Calculated properties

When hexagonal titanium cobalt germanide TiCoGe [P-62m, no. 189] is calculated with BEEF-vdW, the net magnetisation is 0.40 μB per formula unit. When antiperovskite Ni3MgC is calculated with r2SCAN (remark: the magnetic order is undecided), the net magnetisation is 0.54 μB per formula unit.